PBEsol run on vacancy-ordered double perovskite rubidium hexachlorotitanate [Fm3̄m] finished: unit cell volume (36 atoms) = 961.1 Å³
r2SCAN+rVV10 run on YAgPb [P6₃/mmc] finished: unit cell volume = 146.1 Å³, number of formula units Z = 2, volume per atom = 24.35 Å³
r2SCAN+rVV10 run on bismuth indate (BiInO₃) [Pna2₁] finished: unit cell volume (Z = 4) = 278.4 Å³, volume per atom = 13.92 Å³
r2SCAN+U run on Li₅Ni₃Ti₂O₁₀ [P1̄] finished: unit cell volume (20 atoms) = 176.2 Å³
r2SCAN run on TiPtPb [F-43m] finished: unit cell volume (Z = 4) = 249.2 Å³, volume per atom = 20.77 Å³
SevenNet-l3i5 (machine-learned potential) run on IrCo₄ [I4/m] finished: unit cell volume (10 atoms) = 114.5 Å³
r2SCAN run on InGaAlP₃ [C222₁] finished: unit cell volume (Z = 4) = 528.6 Å³
PBEsol run on delta-tungsten mononitride [P6̄m2] finished: unit cell volume (2 atoms) = 20.08 Å³
HSE06 run on SrPtF6 [Fm-3m] finished: unit cell volume = 653.1 Å³, number of formula units Z = 4, volume per atom = 20.41 Å³
r2SCAN+rVV10 run on GaAl2P3 [P3m1] finished: unit cell volume = 122.0 Å³, number of formula units Z = 1
r2SCAN run on CePtGe [Amm2] finished: unit cell volume = 400.0 Å³, number of formula units Z = 6, volume per atom = 22.22 Å³
PET-OMAD-S (machine-learned potential) run on Ru3Rh [Pm-3m] finished: unit cell volume (Z = 1) = 53.50 Å³, volume per atom = 13.38 Å³
SevenNet-l3i5 (machine-learned potential) run on KSrIrH6 [F-43m] finished: unit cell volume (Z = 4) = 467.5 Å³, volume per atom = 12.99 Å³
r2SCAN+rVV10 run on In₅As₃S₃ [Pmm2] finished: unit cell volume (Z = 1) = 307.8 Å³
r2SCAN+rVV10 run on MnFe₂In₃ [Cmmm] finished: unit cell volume = 202.0 Å³, number of formula units Z = 2
HSEsol run on RbTlSc₂Se₄ [P6̄m2] finished: unit cell volume (Z = 1) = 206.9 Å³, volume per atom = 25.86 Å³